{"formula": "BeMo", "sg": "Pm-3m", "xc": "DFT-r2SCAN", "root-mean-square Fermi velocity [10⁵ m/s]": 5.78, "plasma frequency along a [eV]": 7.80, "plasma frequency along b [eV]": 7.80, "plasma frequency along c [eV]": 7.80}
{"formula": "tetragonal W5Si3", "xc": "DFT-r2SCAN", "root-mean-square Fermi velocity [10⁵ m/s]": 4.02, "plasma frequency along a [eV]": 3.73, "plasma frequency along b [eV]": 3.73, "plasma frequency along c [eV]": 3.43}
{"formula": "Sc3V5N", "sg": "P4/mmm", "xc": "DFT-r2SCAN", "root-mean-square Fermi velocity [10⁵ m/s]": 1.78, "plasma frequency along a [eV]": 2.40, "plasma frequency along b [eV]": 2.40, "plasma frequency along c [eV]": 1.46}
{"formula": "MoTlS2", "sg": "P6_3/mmc", "xc": "DFT-r2SCAN", "root-mean-square Fermi velocity [10⁵ m/s]": 6.39, "plasma frequency along a [eV]": 5.66, "plasma frequency along b [eV]": 5.66, "plasma frequency along c [eV]": 3.11}
{"formula": "Hf4TaN4", "sg": "I4/m", "xc": "DFT-r2SCAN", "root-mean-square Fermi velocity [10⁵ m/s]": 5.00, "plasma frequency along a [eV]": 4.05, "plasma frequency along b [eV]": 4.05, "plasma frequency along c [eV]": 2.90}
{"formula": "Y3As2Te", "sg": "P-3m1", "xc": "DFT-r2SCAN", "root-mean-square Fermi velocity [10⁵ m/s]": 7.05, "plasma frequency along a [eV]": 3.90, "plasma frequency along b [eV]": 3.90, "plasma frequency along c [eV]": 2.07}
{"formula": "Sc2AsS", "sg": "R-3m", "xc": "DFT-r2SCAN", "root-mean-square Fermi velocity [10⁵ m/s]": 6.92, "plasma frequency along a [eV]": 4.74, "plasma frequency along b [eV]": 4.74, "plasma frequency along c [eV]": 5.17}
{"formula": "AgPd3", "sg": "Cmmm", "xc": "DFT-r2SCAN", "root-mean-square Fermi velocity [10⁵ m/s]": 4.73, "plasma frequency along a [eV]": 6.04, "plasma frequency along b [eV]": 5.83, "plasma frequency along c [eV]": 6.61}